DFT results

compound & space group & theory & result \\
\hline
SrCo$_2$ZrO$_6$ & P4/mmm & GGA-PBEsol & volume of the unit cell (Z = 1) 100.1 Å³; volume per atom 10.01 Å³ \\
Cu$_2$Rh$_3$Al$_5$ & P4/mmm & GGA-PBEsol & cell volume (10 atoms) 130.4 Å³ \\
L12 Ni$_3$Co & - & EAM (force field) & unit-cell volume (4 atoms) 43.84 Å³ \\
WMo$_2$STe$_5$ & Cm & r²SCAN+rVV10 & cell volume (18 atoms) 446.3 Å³ \\
CdZnW$_2$O$_8$ & P2 & GGA-PBE & unit cell volume 147.9 Å³; number of atoms in the cell 12; volume per atom 12.32 Å³ \\
ZrAu$_2$ & I4/mmm & BLYP & unit cell volume (6 atoms) 121.7 Å³ \\
AcAg$_2$BS$_4$ & I222 & GGA-PBEsol & conventional cell volume (Z = 2) 309.4 Å³ \\
RuPO$_4$ & Cmcm & r²SCAN & cell volume 262.6 Å³; number of atoms in the cell 24 \\
Y$_4$Rh$_4$PbSi$_3$ & I4mm & HSE & volume of the conventional unit cell (24 atoms) 476.6 Å³ \\
MgMn2O4 & I41/amd & GGA-PBE & unit cell volume (28 atoms) 313.3 Å³ \\
Pb$_4$CdS$_5$ & Immm & r²SCAN & conventional cell volume (20 atoms) 508.0 Å³ \\
ScPt$_2$Si$_2$ & C2/m & r²SCAN & cell volume V (Z = 2) 164.9 Å³; volume per atom 16.49 Å³ \\
BaZrIrAl & F$\bar{4}$3m & WC & conventional cell volume (16 atoms) 325.9 Å³ \\
NiMn10N8 & C2/m & r²SCAN & volume of the conventional unit cell (Z = 2) 381.5 Å³; volume per atom 10.04 Å³ \\
silicon carbide & P$\bar{6}$m2 & rev-vdW-DF2 & unit cell volume (2 atoms) 18.26 Å³ \\
Cs$_4$SeTe & P4/mmm & GGA-PBEsol & cell volume V (6 atoms) 312.6 Å³ \\
Au$_4$In$_5$Sn$_3$ & I$\bar{4}$2m & GGA-PBEsol & cell volume V 572.0 Å³; number of atoms in the cell 24; volume per atom 23.83 Å³ \\
Pb3ZrSn2O9 & Cmmm & GGA-PBEsol & cell volume V (30 atoms) 413.9 Å³ \\
CuBr-IV & P4/nmm & LDA & cell volume 79.44 Å³; number of formula units Z 2; volume per atom 19.86 Å³ \\
titanium & Fm$\bar{3}$m & rev-vdW-DF2 & unit cell volume (4 atoms) 67.62 Å³; volume per atom 16.91 Å³ \\
L12-ordered Pt$_3$Cu & - & r²SCAN & volume of the conventional unit cell (Z = 1) 57.68 Å³; volume per atom 14.42 Å³ \\
AlTi$_4$Si$_2$N$_8$ & P6$_3$mc & r²SCAN & unit-cell volume (Z = 2) 299.7 Å³; volume per atom 9.990 Å³ \\
B$_4$As$_3$P & P$\bar{4}$3m & GGA-PBEsol & volume of the conventional unit cell (Z = 1) 104.6 Å³; volume per atom 13.08 Å³ \\
K4BeP2 & R-3m & PET-OMat-S (machine-learned potential) & unit cell volume (hexagonal axes, 21 atoms) 687.1 Å³; volume per atom 32.72 Å³ \\